Cu8O7 (Cm), at 600 K by DFT-r2SCAN -> cubic forces at classical thermal displacements percent of harmonic 29, four phonon percent of heat carrying phonons scattering 23, tunnelling percent of conductivity 13